Ba<sub>6</sub>SrYb<sub>2</sub>Al<sub>6</sub>O<sub>18</sub> (space group #166), temperature: 600 by r2SCAN -> lattice thermal conductivity along c at 600 K by the Boltzmann equation in r2SCAN 0.81 W/(m K)